Simulation summary

1. Te2S7 (C2): r2SCAN+rVV10 theoretical smallest direct gap 1.79 eV
2. B2 TaMo, using the WMo cell parameters: DFT (PBEsol) mean density of states in a window of roughly ±0.2 eV centred on EF 0.523 states/eV per atom, G_VRH 109.1 GPa, modulus of elasticity (Hill average) 292.2 GPa, elastic stiffness c11 490.4 GPa, elastic stiffness c12 209.1 GPa, elastic stiffness c44 92.00 GPa